DFT results

## orthorhombic PbZrO<sub>3</sub> (lead(II) zirconate) (#62)
r2SCAN results
total magnetic moment per formula unit: 0.00 μB

## orthorhombic KVO<sub>3</sub> (potassium vanadium trioxide) (#46)
r2SCAN+rVV10 results
total magnetic moment per formula unit: 0.00 μB

## KLiCd2BiSb (Amm2)
r2SCAN results
total magnetic moment per formula unit: 0.00 μB

## orthorhombic Ti<sub>2</sub>Pd<sub>4</sub>Ge<sub>3</sub> (#38)
PBE results
total magnetic moment per formula unit: 0.00 μB

## cubic CaTh<sub>3</sub>P<sub>4</sub> (#221)
r2SCAN results
total magnetic moment per formula unit: 0.00 μB

## ScNiGe (I4/mmm)
PBE results
total magnetic moment per formula unit: 0.00 μB

## trigonal SrCa<sub>3</sub>Si<sub>8</sub> (#164)
r2SCAN results
total magnetic moment per formula unit: 0.00 μB

## Ca6PdSb2 (P-62m)
r2SCAN+rVV10 results
total magnetic moment per formula unit: 0.71 μB

## rutile-type iron difluoride
HSEsol results
remark: in its own antiferromagnetic order
total magnetic moment per formula unit: 0.00 μB

## CrRu (Cmcm)
r2SCAN results
total magnetic moment per formula unit: 0.00 μB

## tetragonal Ca<sub>3</sub>CdO<sub>4</sub> (#129)
r2SCAN+rVV10 results
total magnetic moment per formula unit: 0.00 μB

## cubic Ra<sub>2</sub>AlNbO<sub>6</sub> (#225)
r2SCANh results
total magnetic moment per formula unit: 0.00 μB